Simulation summary

intermetallic Sc2CuAl3 (No. 8) was studied in rev-vdW-DF2, where its unit cell volume equals 211.9 Å³ and its number of formula units Z equals 2.

Co2AlSi (P4/mmm) was studied in GGA-PBEsol, where its unit cell volume (4 atoms) equals 43.09 Å³.

Within r²SCAN, LaP2 (lanthanum diphosphide) (No. 9) is found to have a unit cell volume (48 atoms) of 1117 Å³.

Within PBE+D3(BJ), orthorhombic silicon(IV) sulfide (No. 72) is found to have a unit cell volume of 283.4 Å³ and a number of atoms in the cell of 12.

magnesium zinc telluride (MgZn2Te3) (No. 44) was studied in GGA-PBE, where its unit cell volume equals 371.6 Å³ and its number of formula units Z equals 2.

Within r²SCAN, EuSeO3Br (No. 62) is found to have a unit cell volume (24 atoms) of 487.4 Å³ and a volume per atom of 20.31 Å³.

Within r²SCAN, B6O3N4 (No. 157) is found to have a unit cell volume (Z = 3) of 374.4 Å³.

intermetallic Cr3Au (No. 223) was studied in r²SCAN, where its unit cell volume (Z = 2) equals 102.8 Å³.

Within GGA-PBE, Ge2SiN4 (No. 122) is found to have a unit cell volume of 307.2 Å³ and a number of atoms in the cell of 28.

BiKSeTe (No. 160) was studied in HSE06, where its unit cell volume (hexagonal axes, Z = 3) equals 404.5 Å³.

Within r²SCAN, intermetallic La2RhCuZn4 (No. 38) is found to have a unit cell volume of 309.0 Å³ and a number of formula units Z of 2.

Within PBE+D3(BJ), LiH4BiO4 (No. 10) is found to have a unit cell volume (Z = 1) of 98.21 Å³.